DFT results

Task: estimate the DFT (r2SCAN) result for Y2NiTe [Cmcm, #63].
Answer: Vzz at the Ni nucleus 4.49 ×10²¹ V/m², ηQ(Ni) 0.80, abs(CQ) for Ni 17.6 MHz, highest NQR transition frequency for Ni 9.68 MHz, Vzz at the Te nucleus 3.46 ×10²¹ V/m² and ηQ(Te) 0.41

Q: What does r2SCAN with spin–orbit coupling give for valence-band holes in Rh8Zn5B4 [Cmmm, #65] (remark: The undoped crystal's own electrons and holes change the coefficient by 10 μV/K or more up to 10²¹ per cm³ at 300 K, up to 10²¹ at 600 K and up to 10²¹ at 900 K, and the second set's often at heavier doping and lower temperature too. Those values hang on the overlap, and on giving electrons and holes the same relaxation time. r2SCAN can close a real gap)?
A: The thermopower at 600 K for a doping level of 1e+18 cm⁻³ is 7 μV K⁻¹, the thermopower at 600 K for a doping level of 1e+19 cm⁻³ is 7 μV K⁻¹, the thermopower at 600 K for a doping level of 1e+20 cm⁻³ is 7 μV K⁻¹ and the thermopower at 600 K for a doping level of 1e+21 cm⁻³ is 5 μV K⁻¹.

Task: estimate the DFT (r2SCAN) result for Ti6RhSn2 [P-62m].
Answer: 5p orbital population per Sn atom (occupied states) 3.2 and centre of gravity of the occupied Sn 5p states with respect to the Fermi energy -3.08 eV

Q: What does DFT (r2SCAN) give for Hf5Zr2N2 [C2/m, #12]?
A: The real relative permittivity (n² − k²) at 633 nm is -1.5 and the imaginary part of the dielectric function at 633 nm is 21.

Task: estimate the RPBE result for LaNi2Zn3 (101) [Pnma, #62].
Answer: adsorption energy of intact N2 (RPBE) -0.33 eV

Q: What does hybrid DFT (HSE06) give for ScNb2Al4 [I4/mmm, #139] (constrained to the ScW2Al4 lattice)?
A: The average DOS within approximately ±0.2 eV of the Fermi level is 0.298 states/eV per atom.

Q: What does hybrid DFT (HSE06) give for CaNi2AsN [Cmcm, #63]?
A: The maximum magnitude of the atomic-sphere moment μ(Ni) is 0.76 μ_B and the maximum magnitude of the atomic-sphere moment μ(N) is 0.45 μ_B.

Task: estimate the DFT (r2SCAN) result for NaMnSb [P4/nmm, #129] (at T = 300 K).
Answer: κph ∥ a 4.1 W/m·K, lattice thermal conductivity along the b axis 4.1 W/m·K and lattice thermal conductivity along the c axis 1.8 W/m·K

Task: estimate the DFT (r2SCAN) result for La4SiO8 [Pnma, #62].
Answer: ε(0) 18

Q: What does DFT (r2SCAN) give for La2InSn2 [P4/mbm, #127]?
A: The modulus of elasticity in shear is 26.2 GPa, the Young's modulus is 67.5 GPa, the Poisson's ratio (μ) is 0.29, the calculated density is 6.85 g/cm³, the inverse volume compressibility is 52.1 GPa and the universal anisotropy is 1.3.

Task: estimate the DFT-PBEsol result for Ba4BiO6 [R-3c, #167] (biaxially strained by +1.2% in the (10-10) plane).
Answer: volume 19 Å³ per atom

Q: What does DFT (r2SCAN) give for Zr2CuIn3 [Cm]?
A: The DOS at the Fermi level is 0.27 per eV per atom.

Task: estimate the DFT (r2SCAN) result for Rh4Zn3Ge [I4/mmm, #139].
Answer: unscreened intraband plasma energy 5.82 eV, minimum unscreened plasma energy over polarizations 5.74 eV, lowest plasmon energy 19.12 eV, solar absorptance of an opaque sample 43 %, daylight transmittance of a 10 nm film 24 % and width of the energy range where the principal components of Re ε differ in sign 0.00 eV

Q: What does r2SCAN+rVV10 and r2SCAN give for C6H4MoN6O8Zn2 [I-42m, #121]?
A: The maximum harvesting FOM (e31,f)²/(ε_0ε_r) is 0.26 GPa.

Q: What does DFT (r2SCAN) give for CuInSeS [I212121]?
A: The E_form is -0.6 eV per atom.

Task: estimate the r2SCAN with HSE06 band edges result for an aluminum-for-germanium substitution in clinoenstatite-type MgGeO3.
Answer: trap level Et − Ev (0/−) 1.38 eV and trap depth Ec − Et (0/−) 3.21 eV

Task: estimate the r2SCAN+U result for MgMnAu2O6 [C2/c].
Answer: electron effective mass mn* (density of states) 5.9 m₀, effective density of states at the conduction band edge at 300 K 3.6e+20 cm⁻³, ΔE to next CB (same spin) 0.01 eV, effective hole mass 25 m₀, m*_DOS,h 16 m₀ and NV (300 K) 1.6e+21 cm⁻³

Q: What does r2SCAN+rVV10 give for Ba2ScGaS5 [Cmc21, #36]?
A: The electron effective mass m* is 0.62 m₀.

Q: What does DFT (r2SCAN) give for SrAg2SeTe [P3m1, #156] (+3% biaxial strain parallel to (10-10), zero out-of-plane strain)?
A: The calculated bandgap energy is 0.7 eV.

Task: estimate the DFT (r2SCAN) result for LaCr3 [P4/nmm].
Answer: calculated bandgap energy 0.0 eV

Task: estimate the DFT (r2SCAN) result for CaAl2C2 [P-3m1, #164] (biaxially strained by -3.6% in the (0001) plane).
Answer: volume 12 Å³ per atom

Q: What does r2SCAN+rVV10 give for R-3c LaAlO3(11-20) on P2/c InTaO4(110)?
A: The work of separation is 2.02 J/m2, the shortest nearest-neighbor distance across the interface is 1.91 angstrom and the interface dipole Δ is 0.25 eV.

Q: What does DFT (r2SCAN) give for TaNbMoRh [P4mm, #99]?
A: The D(EF) with spin-orbit interaction is 0.74 per eV per atom.

Task: estimate the r2SCAN+U and HSE06 result for SrMnTeO6 [P312, #149].
Answer: elastic stiffness C11 242 GPa, elastic stiffness C12 104 GPa, elastic stiffness C13 58.6 GPa, elastic stiffness C33 126 GPa, elastic stiffness C44 44.7 GPa and elastic stiffness C15 -18.2 GPa

Task: estimate the DFT (r2SCAN) result for Sr2BN2F [Pnma, #62].
Answer: ⟨ε_static⟩ 9.8, average polar phonon energy 49 meV and average phonon energy 47 meV

Q: What does r2SCAN+rVV10 with HSE06 band edges give for a missing tellurium atom in BaCuScTe2Se [Cmcm, #63] (under the most favorable growth conditions for the defect) (remark: further charges may be stable)?
A: The defect formation energy at the valence band maximum (q = +2) is 1.70 eV and the defect formation energy at the valence band maximum (q = 0) is 3.04 eV.

Task: estimate the hybrid DFT (HSE06) result for DyCu4In [F-43m].
Answer: 300 K conductivity-to-relaxation-time ratio (undoped) 20 ×10¹⁸ per Ω m s, 600 K conductivity-to-relaxation-time ratio (undoped) 27 ×10¹⁸ per Ω m s and 900 K conductivity-to-relaxation-time ratio (undoped) 36 ×10¹⁸ per Ω m s

Q: What does DFT (r2SCAN) give for Mg5Ag4Al4 [I4/m, #87]?
A: The 4d orbital population per Ag atom (occupied states) is 9.8, the centre of gravity of the occupied Ag 4d states with respect to the Fermi energy is -5.88 eV, the 3p orbital population per Al atom (occupied states) is 2.6 and the centre of gravity of the occupied Al 3p states with respect to the Fermi energy is -3.78 eV.

Q: What does DFT (r2SCAN) give for Ni7Si2P5 [Pbcn]?
A: The volume is 12 Å³ per atom.

Q: What does DFT (r2SCAN) give for Hf4NSe5 [C2/m, #12]?
A: The 5d orbital population per Hf atom (occupied states) is 2.5, the centre of gravity of the occupied Hf 5d states with respect to the Fermi energy is -3.27 eV, the 2p orbital population per N atom (occupied states) is 4.1, the centre of gravity of the occupied N 2p states with respect to the Fermi energy is -5.56 eV, the 4p orbital population per Se atom (occupied states) is 4.4 and the centre of gravity of the occupied Se 4p states with respect to the Fermi energy is -3.40 eV.

Task: estimate the DFT (r2SCAN) result for Cu2FeSiSe4 [I-42m, #121].
Answer: rms thermal displacement of Cu atoms parallel to c at 298 K 0.129 angstrom, r.m.s. amplitude of thermal vibration of Cu transverse to the c-axis at T = 298 K 0.126 angstrom, rms thermal displacement of Fe atoms parallel to c at 298 K 0.119 angstrom, r.m.s. amplitude of thermal vibration of Fe transverse to the c-axis at T = 298 K 0.104 angstrom, rms thermal displacement of Si atoms parallel to c at 298 K 0.092 angstrom and r.m.s. amplitude of thermal vibration of Si transverse to the c-axis at T = 298 K 0.091 angstrom

Task: estimate the r2SCAN+U+rVV10 result for C2H10Cr2N2O7 [C2/c].
Answer: B/G 2.29, longitudinal wave speed cL 4.54 km s⁻¹, transverse wave speed cT 2.38 km s⁻¹, Debye sound velocity vD 2.66 km s⁻¹, Debye temperature TD 383 K and κph,min 1.2 W/m·K